DFT results

- SnV₃ in P4/mmm, #123: PET-OMat-S (machine-learned potential) conventional cell volume (4 atoms) 61.56 Å³, volume per atom 15.39 Å³